Simulation summary

[HSE06] C12H12IN3O in P-1: calculated band gap E_g = 3.7 eV
[r²SCAN] AuLi4Br5 in #160 (remark: without LO-TO splitting): highest-frequency Γ mode without LO–TO splitting = 368 1/cm
[r²SCAN] AgCuZr2 in #51: L* (CIELAB colour) = 80, CIELAB a* = 1, CIE b* = -5, metric chroma C*_ab = 5
[r2SCAN with HSE06 band edges] orthorhombic LaScO3 in Pnma, Sc vacancy, in the growth that favours it most: E_f(q = +3, E_F = E_VBM) = 2.90 eV, E_f(q = +2, E_F = E_VBM) = 3.47 eV, E_f(q = +1, E_F = E_VBM) = 4.29 eV, E_f(q = 0, E_F = E_VBM) = 5.71 eV, E_f(q = -1, E_F = E_VBM) = 7.10 eV, E_f(q = -3, E_F = E_VBM) = 9.22 eV
[r²SCAN] AlRh4Sc3 in #166: nearest-neighbour Sc–Rh distance = 2.63 Å, nearest-neighbour Rh–Al distance = 2.69 Å
[r2SCAN+rVV10] AcPm2Rb3Se6 in #12: ΔE_f = -2.0 eV per atom
[HSE06] Li2RbTeF in #123: ΔE_f = -1.5 eV per atom
[PBEsol+SOC] ScSmSi in #139, at the lattice parameters of LuScSi: N(E) within ~0.2 eV of E_F = 3.267 states/eV per atom, highest spin magnetic moment among all atomic sites = 5.408 μB, maximum on-site orbital magnetic moment (absolute value) = 1.919 μB
[r2SCAN+U] Ti4VO8 in P1: bulk/shear modulus ratio = 1.49, v_l = 7.15 km/s, S-wave velocity V_S = 4.26 km/s, mean sound velocity v_m = 4.71 km/s, Debye temperature θ_D = 622 K, glass limit of κ_lat = 1.7 W/(m K)
[r²SCAN] Mo3O7F2 in #63: absolute reflectance anisotropy between polarizations at 555 nm = 29 points
[r2SCAN+rVV10] BiAgK2 in #63: maximum phonon frequency = 175 1/cm, highest longitudinal-optic mode frequency at the Brillouin zone centre = 175 1/cm, centroid of the phonon DOS = 85 1/cm, T_D derived from the average phonon frequency = 164 K, largest phonon band gap = 0 1/cm, zero-point vibrational energy (ZPVE) = 15.9 meV/atom
[r²SCAN] GaNiGe in #216: second-order elastic constant C11 = 170 GPa, second-order elastic constant C12 = 95.8 GPa, second-order elastic constant C44 = 52.4 GPa
[r²SCAN] La2CoAl8 in P4/mmm: electric field gradient V_zz at La = 1.80 ×10²¹ V/m², lanthanum electric field gradient (EFG) asymmetry parameter = 0.00, La NQCC (absolute value) = 8.96 MHz, highest nuclear quadrupole resonance frequency of lanthanum = 1.92 MHz, electric field gradient V_zz at Co = -1.77 ×10²¹ V/m², cobalt electric field gradient (EFG) asymmetry parameter = 0.00
[r2SCAN+rVV10] amorphous Hf68Ti32 oxide (remark: a learned potential made the glass): density (d) = 7.771 g/cm³, Young's modulus = 140.418 GPa, average cation coordination = 6.182, mean bond length = 2.061 Å, ΔE_f = -3.593 eV per atom
[r2SCAN+U] TiCr3K3O8 in #166: nearest-neighbour Ti–O distance = 1.98 Å, nearest-neighbour Cr–O distance = 2.01 Å, nearest-neighbour K–O distance = 2.66 Å
[r2SCAN+rVV10] orthorhombic MoP2(010) deposited on monoclinic As2Te3(100): shortest interatomic distance across the interface = 2.32 Å, interfacial dipole = 0.57 eV
[r²SCAN] Er5Ge3C in #193: average volume per atom = 22 A^3/atom
[r²SCAN] chalcopyrite cadmium tin phosphide in #122, biaxially strained by +2% in the (100) plane: hole effective mass (harmonic mean over directions) = 0.139 m_e, strain energy = 5.112 meV/atom, average in-plane stress (σ_xx + σ_yy)/2 (tensile > 0) = 1.640 GPa
[HSE06] orthorhombic lead zirconate, O interstitial (remark: From another starting structure this defect rearranged the whole cell, so a lower form exists, its energies are upper limits, and its levels may be wrong): ε(+2/0) − E_v = 0.56 eV, E_c − ε(+2/0) = 3.33 eV, ε(0/−2) − E_v = 1.52 eV, E_c − ε(0/−2) = 2.37 eV
[r2SCAN+U] WMnCuO6 in #102: magnetization M = 0.0 Bohr magnetons per atom
[r²SCAN] WAmBaKO6 in #216: O NQCC (absolute value) = 0.959 MHz, highest nuclear quadrupole resonance frequency of oxygen = 0.282 MHz
[PET-OMat-S (machine-learned potential)] InPt3Sc4 in #166: average volume per atom = 19 A^3/atom
[HSE06] Cd2SeTe in P3m1: calculated band gap E_g = 1.1 eV
[r²SCAN] Ga3Mn2Cr4N3 in #15: magnetization M = 0.0 Bohr magnetons per atom